DFT results

Crystal & Symmetry & Functional & Remark & Result \\
\hline
HfRuNiSi2 & I-4m2, No. 119 & r²SCAN & - & unit cell volume 142.6 Å³; number of atoms in the cell 10 \\
MgHfZn2 & Fm-3m, No. 225 & r2SCAN+SOC & - & unit cell volume 273.6 Å³; number of formula units Z 4 \\
Fe5GeTe2 & Cm, No. 8 & r2SCAN+rVV10 & - & conventional cell volume 286.6 Å³; number of atoms in the cell 16 \\
HfW3Pd4Si4 & Pm, No. 6 & HSE06 & - & unit cell volume (Z = 1) 176.1 Å³ \\
HfSe4 & P4/mcc, No. 124 & HSE06 & - & volume of the unit cell 246.0 Å³; number of formula units Z 2 \\
Cu2Mo2S5 & P-1 & r2SCAN+rVV10 & - & volume of the conventional unit cell (72 atoms) 1229 Å³ \\
Pb6Si3C & R3m, No. 160 & GGA-PBEsol & - & conventional cell volume (hexagonal axes, Z = 3) 881.6 Å³; volume per atom 29.39 Å³ \\
chalcopyrite ZnGeAs2 & - & GGA-PBE & - & volume of the conventional unit cell (Z = 4) 375.5 Å³; volume per atom 23.47 Å³ \\
monoclinic MgWO4 & - & r²SCAN & - & unit cell volume 130.8 Å³; number of atoms in the cell 12 \\
MgSnHfO4 & Imma, No. 74 & GGA-PBEsol & - & cell volume (28 atoms) 386.8 Å³; volume per atom 13.81 Å³ \\
CuV2O6 & P-1 & GGA-PBEsol & - & unit cell volume (9 atoms) 113.9 Å³ \\
KY5Ag4O10 & R-3m, No. 166 & r²SCAN & - & unit cell volume (hexagonal axes, 60 atoms) 983.4 Å³ \\
W2MoS4Se2 & Cm, No. 8 & PBE+D3(BJ) & - & volume of the conventional unit cell (18 atoms) 325.3 Å³ \\
WAlB & Cmcm & rev-vdW-DF2 & - & cell volume V (12 atoms) 139.5 Å³ \\
Au3Cu2 & Fmmm, No. 69 & GGA-PBEsol & - & cell volume V (20 atoms) 295.7 Å³ \\
VMoN2 & P-3m1, No. 164 & GGA-PBE & - & unit cell volume (Z = 1) 37.60 Å³; volume per atom 9.400 Å³ \\
Ti5Sn3S & P6_3/mcm, No. 193 & r²SCAN & - & cell volume (Z = 2) 321.1 Å³ \\
Li3AlF6 & R-3, No. 148 & r²SCAN & - & volume of the unit cell (hexagonal axes, 30 atoms) 283.5 Å³; volume per atom 9.450 Å³ \\
Pt3Ag & R-3m, No. 166 & r²SCAN & - & cell volume V (hexagonal axes) 187.8 Å³; number of atoms in the cell 12 \\
BaSrCa2Te8 & P422, No. 89 & HSE06 & - & conventional cell volume 409.0 Å³; number of formula units Z 1 \\
MgZnS2 & I-42d, No. 122 & GGA-PBEsol & - & unit-cell volume (16 atoms) 333.6 Å³ \\
CsAuC2 & C2/m & GGA-PBEsol & doubtful: it relaxed to a cell whose proportions differ from the given one's by over 8% & unit cell volume (Z = 2) 231.7 Å³ \\
La2C2N4ClF & Pm, No. 6 & AM05 & - & cell volume 150.9 Å³; number of formula units Z 1; volume per atom 15.09 Å³ \\
MgPbS2 & Pmmn, No. 59 & LDA & - & cell volume V (8 atoms) 172.3 Å³; volume per atom 21.54 Å³ \\